Simulation summary

monoclinic intermetallic TiNb₁₀ (space group C2/m) / r2SCAN meta-GGA / unit-cell volume (22 atoms): 394.7 Å³ / volume per atom: 17.94 Å³
monoclinic scandium indium gallium nitride (ScIn₃Ga₂N₆) (space group Cm) / PET-OMAD-S+D3(BJ) (machine-learned potential) / unit cell volume: 326.1 Å³ / number of formula units Z: 2
trigonal niobium tungsten molybdenum selenide (NbWMo₂Se₈) (space group P3m1) / PBE+D3(BJ) / volume of the conventional unit cell (Z = 1): 241.0 Å³
monoclinic titanium iridium oxide (TiIrO₄) (space group P2₁/c) / DFT (PBEsol) / volume of the conventional unit cell (12 atoms): 126.3 Å³